Computed values

- CuCd in Fd-3m: PET-OMat-S (machine-learned potential) conventional cell volume 263.5 Å³, number of atoms in the cell 16
- Sc5Co2Ge in #140: DFT (r2SCAN) conventional cell volume 610.9 Å³, number of formula units Z 4
- Ba4HfSnRu2O12 in #166: MACE-MPA-0 (machine-learned potential) conventional cell volume (hexagonal axes, 60 atoms) 898.0 Å³
- Ga7P4As3 in #160: DFT (PBEsol) conventional cell volume (hexagonal axes, 42 atoms) 888.9 Å³
- Ti2GeO5 in #74: r²SCAN+U conventional cell volume (Z = 20) 1910 Å³
- MoCrSb4 in Cm: DFT (r2SCAN) conventional cell volume 262.3 Å³, number of atoms in the cell 12, volume per atom 21.86 Å³
- Ni4CuSn2Sb in #139: PET-OMat-S (machine-learned potential) conventional cell volume (Z = 2) 269.4 Å³
- BaAs2O6 in #15: DFT (r2SCAN) conventional cell volume (Z = 4) 512.8 Å³
- Ge3S4Se2 in #164: rVV10 conventional cell volume (Z = 1) 193.6 Å³
- Na3Dy2(BO3)3 in #38: DFT (r2SCAN) conventional cell volume 373.7 Å³, number of formula units Z 2, volume per atom 10.99 Å³
- Al4Se3S in #156: PBEsol+D3 conventional cell volume 186.4 Å³, number of atoms in the cell 8
- Y4SnGeSe2 in #10: vdW-DF3-opt2 conventional cell volume 204.0 Å³, number of formula units Z 1
- Tl6Se2S in #148: HSE06+D3 conventional cell volume (hexagonal axes, Z = 3) 806.8 Å³
- Bi3AlS6 in #11: r²SCAN+rVV10 conventional cell volume 507.2 Å³, number of atoms in the cell 20
- Hg3GeF6 in #65: rev-vdW-DF2 conventional cell volume (20 atoms) 391.4 Å³
- Cd4SeTe3 in P3m1: TM conventional cell volume 263.7 Å³, number of atoms in the cell 8
- Ca2Al3GaTe8 in #6: PET-OMat-S (machine-learned potential) conventional cell volume 454.4 Å³, number of atoms in the cell 14
- AgAuCuZn in #47: rev-vdW-DF2 conventional cell volume 60.59 Å³, number of atoms in the cell 4
- TiMoN2 in P4/mmm: DFT (PBE) conventional cell volume 39.80 Å³, number of atoms in the cell 4
- RbVCl3 in P63/mmc: DFT (PBE) conventional cell volume 267.5 Å³, number of formula units Z 2
- Bi2Ga2Se3Te3 in #160: r²SCAN+rVV10 conventional cell volume (hexagonal axes, 30 atoms) 844.7 Å³, volume per atom 28.16 Å³
- Mg3ZnO4 in #65: DFT (PBE) conventional cell volume (16 atoms) 156.1 Å³
- NiRh2 in #71: MACE-MPA-0 (machine-learned potential) conventional cell volume (Z = 2) 79.59 Å³
- Ca3Au2AgTl3 in P-62m: SG4 conventional cell volume 214.1 Å³, number of atoms in the cell 9
- MgCu3O4 in #65: SevenNet-0 (machine-learned potential) conventional cell volume 164.2 Å³, number of formula units Z 2
- Pt2Si in I4/mmm: HSEsol conventional cell volume 90.06 Å³, number of atoms in the cell 6
- MoTcBr7 in P-1: r²SCAN+rVV10 conventional cell volume 514.3 Å³, number of formula units Z 2, volume per atom 28.57 Å³
- HgZnS2 in #160: HSE06+D3 conventional cell volume (hexagonal axes, 12 atoms) 263.3 Å³
- CaMgSi2O6 in P1: DFT (r2SCAN) conventional cell volume (Z = 3) 362.4 Å³
- Li2NiGa in #216: DFT (r2SCAN) conventional cell volume (Z = 4) 198.1 Å³
- LaNiC2 in #38: vdW-DF-C09 conventional cell volume (Z = 2) 108.7 Å³, volume per atom 13.59 Å³
- Sr4Ti2MoRuO12 in #139: HSE12s conventional cell volume 475.7 Å³, number of formula units Z 2